| Compound | Space group | Functional | Remark | Result |
|---|---|---|---|---|
| tetragonal DyOCl | P4/nmm, #129 | mTASK | other calculations of this phase find no net moment | net moment 5.00 μB/formula unit |
| monoclinic Ce4Rh4Si3 | C2/c, #15 | r2SCAN meta-GGA | - | magnetic moment per formula unit 3.46 μB |
| tetragonal PrPaB4C4 | P4/m, #83 | r2SCAN meta-GGA | 4f moments left out; the magnetic order is undecided | magnetic moment per formula unit 0.93 μB |
| monoclinic LaPt2Sn2 | C2/m, #12 | r2SCAN meta-GGA | - | magnetic moment 0.00 μB/formula unit |